crystal, space group, theory, result
P2PbZn2, "P-4m2, tetragonal", PET-MAD-S 1.6 (machine-learned potential), unit cell volume 99.19 Å³; number of atoms in the cell 5
Y2TiFe3Ge4, C222, DFT-PBEsol, unit cell volume 329.1 Å³; number of formula units Z 2
Ba2Au3Sn4As, P-4m2, rMS-RPBEl, unit cell volume 266.5 Å³; number of atoms in the cell 10; volume per atom 26.65 Å³
CaAgSb, P63mc, DFT-r2SCAN, unit cell volume 150.3 Å³; number of atoms in the cell 6
ZnIn2S4, I-4, r²SCAN+rVV10, unit cell volume 331.1 Å³; number of atoms in the cell 14
Ge5Mn12, "I4/m, tetragonal", DFT-r2SCAN, unit cell volume 532.4 Å³; number of formula units Z 2
CSi4, "Imma, orthorhombic", DFT (LDA), unit cell volume 323.6 Å³; number of atoms in the cell 20; volume per atom 16.18 Å³
S4TiZr, "P-4m2, tetragonal", PET-MAD-S 1.6 (machine-learned potential), unit cell volume 120.1 Å³; number of formula units Z 1; volume per atom 20.01 Å³
AsCa2K2P, "P-4m2, tetragonal", r²SCAN+D3(BJ), unit cell volume (6 atoms) 186.6 Å³
S5SeZn6, "C222, orthorhombic", Stillinger-Weber (force field), unit cell volume 491.0 Å³; number of atoms in the cell 24
BaS3Sn, "R-3c, rhombohedral", SevenNet-0 (machine-learned potential), unit cell volume (hexagonal axes) 782.5 Å³; number of atoms in the cell 30
CaCdO6SrTe, "Cm, monoclinic", DFT-PBEsol, unit cell volume 266.4 Å³; number of atoms in the cell 20
fluorite-type PtSn2, "Fm-3m, cubic", DFT-r2SCAN, unit cell volume (Z = 4) 272.6 Å³
Sc6ZnGa5, Cmmm, DFT-r2SCAN, unit cell volume 445.2 Å³; number of formula units Z 2; volume per atom 18.55 Å³
Sc4Mg3Zn, P4/mmm, DFT-r2SCAN, unit cell volume 176.1 Å³; number of formula units Z 1
As2Ga3N, "I-4m2, tetragonal", DFT-PBEsol, unit cell volume (12 atoms) 220.0 Å³
O8Ti3Zr, "C222, orthorhombic", PBEsol+U, unit cell volume 291.4 Å³; number of formula units Z 2
inverse spinel Ga2MgO4, "Imma, orthorhombic", SevenNet-l3i5 (machine-learned potential), unit cell volume 294.2 Å³; number of atoms in the cell 28
NbO6Sr2Zr, "P4/mmm, tetragonal", PET-OMat-S (machine-learned potential), unit cell volume 141.2 Å³; number of atoms in the cell 10
rhombohedral AlLaO3, -, DFT-r2SCAN, "unit cell volume (hexagonal axes, 30 atoms) 327.2 Å³"
AlAs2In4P3, "Cm, monoclinic", GFN1-xTB (tight binding), unit cell volume (20 atoms) 512.2 Å³
CuHg2AlTe4, I-4, DFT-HSE06, unit cell volume 498.1 Å³; number of atoms in the cell 16
SrMnWO6, P6322, r²SCAN+U, unit cell volume (Z = 2) 240.5 Å³
cubic perovskite GeO3Sr, -, DFT-HSE06, unit cell volume 54.70 Å³; number of formula units Z 1